crystal; system; theory; remark; migration barrier (in all three dimensions) [eV]
AlAs; interstitial bromine diffusion, charge state -1; DFT (r2SCAN); not checked against measurements; 0.73